Simulation summary

Within rev-vdW-DF2, GeSb₂Se₂Te₂ (space group R3m) is found to have a unit cell volume (hexagonal axes, Z = 3) of 593.9 Å³.